{"compound": "monoclinic Mg2MnNb2O8", "space_group": "C2/c, monoclinic", "method": "r2SCAN+U", "compression modulus [GPa]": 143}
{"compound": "monoclinic Ba5LaO6", "space_group": "C2/m, monoclinic", "method": "DFT (r2SCAN)", "compression modulus [GPa]": 81}
{"compound": "tetragonal Sc2MnZn", "space_group": "P4/mmm, tetragonal", "method": "DFT (r2SCAN)", "compression modulus [GPa]": 71}
{"compound": "orthorhombic Y4FeGe8", "space_group": "Pmm2, orthorhombic", "method": "DFT (r2SCAN)", "compression modulus [GPa]": 79}
{"compound": "Fe4HfSi3", "space_group": "P4/mmm", "method": "SevenNet-0 (machine-learned potential)", "compression modulus [GPa]": 271}
{"compound": "orthorhombic Y5HfZn6", "space_group": "Immm, orthorhombic", "method": "DFT (r2SCAN)", "compression modulus [GPa]": 73}
{"compound": "Mn(H2PO4)2·2H2O", "space_group": "P21/c", "method": "r2SCAN+U+rVV10", "compression modulus [GPa]": 48}
{"compound": "tetragonal CaSnSe2F", "space_group": "P4/nmm, tetragonal", "method": "r2SCAN+rVV10", "compression modulus [GPa]": 50}
{"compound": "rhombohedral LiTaO3", "space_group": "R3m, rhombohedral", "method": "DFT (r2SCAN)", "compression modulus [GPa]": 171, "lab value": "LiTaO3 (trigonal, R3c): bulk modulus = 126.36 GPa (298 K, Hill average of measured adiabatic single-crystal elastic constants)"}
{"compound": "Al2InBNP3", "space_group": "Cm", "method": "DFT (PBEsol)", "compression modulus [GPa]": 101}